Simulation summary

At the DFT-r2SCAN level, hexagonal TiPdAs (P-62m) (remark: metallic, and in good metals electrons carry most of the heat) shows a ratio of bulk modulus to shear modulus of 2.37, a longitudinal acoustic velocity of 5.42 km/s, a vt of 2.82 km/s, a mean sound speed of 3.15 km/s, a Debye temperature θD of 374 K and a glass limit of κ_lat of 0.98 W/(m·K).
According to r2SCAN+rVV10, triclinic C15H10ClFO3S (P-1) has a cell volume per atom of 10.4 Å^3/atom.
According to r2SCAN+rVV10, monoclinic Ba6Pd2TlBr3 (C2/m) has a Drude plasma frequency of 1.39 eV, a r.m.s. Fermi speed of 2.43 ×10⁵ m/s, a ρλ of 71.0 ×10⁻¹⁶ Ω m², a smallest intraband plasma frequency of 0.72 eV, a largest principal plasma frequency of 1.86 eV and a figure of merit ρλ along the optimal transport axis of 43.1 ×10⁻¹⁶ Ω m².
According to r2SCAN+U, Ca5Cu2Ir2O12 (P1) has an absolute local spin moment on Cu including SOC of 0.64 Bohr magnetons, an absolute local spin moment on Ir including SOC of 0.70 Bohr magnetons and a net μ_spin (SOC) of 0.12 μB per formula unit.
At the r2SCAN+rVV10 level, tetragonal Zn4AsPI2 (I-4) shows an energy above the ground-state hull of 2 meV atom⁻¹, a cohesive energy per atom of 2.43 eV/atom, a density ρ of 4.96 g/cm³ and a formation energy E_f calculated with spin–orbit coupling (SOC) of -0.396 eV/atom.
At the AMSET without the carriers' screening of phonons (r2SCAN's bands fitted to HSE06's, with spin-orbit coupling) level, ilmenite NaBiO3 (R-3) shows a μn at 900 K from AMSET of 9 cm2/V·s, a peak n-type thermoelectric power factor S²σ at 900 K from AMSET of 2.4 μW/(cm K²), an AMSET thermopower at n = 10¹⁹ cm⁻³ and T = 900 K of -312 uV/K, a maximum n-type thermoelectric figure of merit at 900 K for an assumed κL of 0.19, an AMSET electron mobility along the second-best axis at 900 K of 10 cm2/V·s and a 1/τ_POP (electrons, pure crystal, 900 K) of 413.6 per ps.
According to r2SCAN + SOC, holes in tetragonal Ca3MgSe4 (P4/mmm) has a 300 K Seebeck coefficient when doped to 1e+18 carriers per cubic centimeter of 484 uV/K, a 300 K Seebeck coefficient when doped to 1e+19 carriers per cubic centimeter of 292 uV/K, a 300 K Seebeck coefficient when doped to 1e+20 carriers per cubic centimeter of 125 uV/K and a 300 K Seebeck coefficient when doped to 1e+21 carriers per cubic centimeter of 26 uV/K.
According to r2SCAN + SOC, holes in tetragonal BaAgSF (P4/nmm) has a 300 K Seebeck coefficient when doped to 1e+18 carriers per cubic centimeter of 633 uV/K, a 300 K Seebeck coefficient when doped to 1e+19 carriers per cubic centimeter of 434 uV/K, a 300 K Seebeck coefficient when doped to 1e+20 carriers per cubic centimeter of 237 uV/K and a 300 K Seebeck coefficient when doped to 1e+21 carriers per cubic centimeter of 60 uV/K.
According to DFT-r2SCAN, SiAt4O12 (P-1) has an electron occupation of the 3p subshell per silicon atom of 0.8, a VBM-referenced center of mass of the occupied Si 3p partial DOS of -5.50 eV, an electron occupation of the 6p subshell per astatine atom of 2.0, a VBM-referenced center of mass of the occupied At 6p partial DOS of -5.44 eV, an electron occupation of the 2p subshell per oxygen atom of 4.9 and a VBM-referenced center of mass of the occupied O 2p partial DOS of -2.69 eV.
According to LDA (VWN), tetragonal Ni2CuIn (P4/mmm) has a theoretical band gap of 0.00 eV.
According to HSE06 + SOC, electrons in Be3N2 (Ia-3) has a 600 K Seebeck coefficient when doped to 1e+18 carriers per cubic centimeter of -518 uV/K, a 600 K Seebeck coefficient when doped to 1e+19 carriers per cubic centimeter of -322 uV/K and a 600 K Seebeck coefficient when doped to 1e+20 carriers per cubic centimeter of -146 uV/K.
According to DD-RSH-CAM, a H interstitial (H_i) in monoclinic Si2Se3S (Cm) has a charge-state transition level (-1/+1) referenced to the VBM of 2.30 eV and a charge-state transition level (-1/+1) under the CBM of 1.36 eV.
According to r2SCAN+U, triclinic CaNiP2O7 (P-1) has a magnetic moment of 0.00 Bohr magnetons per atom.
At the SCAN level, hexagonal Ba5Mo2Tc3O15 (P63/mmc) shows an E_form of -2.54 eV/atom.
At the r2SCAN with the gap of HSE06, with independent particles level, tetragonal Hf4Ni4Ga2SbAs (I-4) shows an imaginary part of the film's refractive index at 365 nm of 2.51 and a real part of the film's complex refractive index at 365 nm of 3.99.
At the DFT-r2SCAN level, trigonal Ta6CN2 (P-31m) shows a CIELAB lightness L* of 77, a CIELAB red-green coordinate a* of -1, a CIE b* of 2 and a C*ab of 3.
According to DFT-r2SCAN, marcasite-type OsTe2 has an elastic shear modulus of 85.4 GPa and a Young's modulus of 210 GPa.
According to r2SCAN+rVV10 with HSE06 band edges, a HfO2(001) [Pbca]/AlF3(01-12) junction has a valence-band edge of HfO2 above that of AlF3 of 3.02 eV and a conduction-band edge of HfO2 above that of AlF3 of -1.71 eV.
According to DFT-HSE06, C10H10Cl2N2O8 (P21/c) has a theoretical band gap of 3.88 eV.
At the r2SCAN+rVV10 level, monoclinic AgTe (C2/m) shows an electron occupation of the 4d subshell per silver atom of 9.8, an occupied Ag 4d band center relative to the Fermi level of -4.42 eV, an electron occupation of the 5s subshell per tellurium atom of 1.9, an occupied Te 5s band center relative to the Fermi level of -11.28 eV, an electron occupation of the 5p subshell per tellurium atom of 4.4 and an occupied Te 5p band center relative to the Fermi level of -2.86 eV.
According to DFT-r2SCAN, tetragonal MoCr2Ni9 (P4/mmm) has a magnetization of 0.54 T and a spin polarization of the density of states at the Fermi level of 88 %.
At the r2SCAN+rVV10 shifted to the HSE06 gap level, Fr2Li2P2S6 (C2/m) shows a refractive index n (λ → ∞) of 2.00, an ε∞ of 4.00, a refractive index at a wavelength of 589 nm of 2.06, a static electronic birefringence of 0.097, a birefringence at 589 nm of 0.104 and an Abbe number (νd) of 22.
According to DFT-r2SCAN, PmPuO4 (R-3m) (remark: 4f levels left out) has an energy above the ground-state hull of 0.0 meV atom⁻¹, a density ρ of 9.49 g/cm³ and a μ_net without 4f moments of 3 μB per formula unit.
At the PBEsol+DMFT level, hexagonal Mo2Si2C (P63/mmc) shows a maximum long-time d-shell magnetic moment in the paramagnetic phase of 0.068 Bohr magnetons, a largest equal-time local magnetic moment of any d shell of 1.735 Bohr magnetons and a quasiparticle mass enhancement of 1.077.